First-principles data

DFT (r2SCAN) run on Bi5Ba3O12 in P1 finished: total spin moment per formula unit = 0.00 μB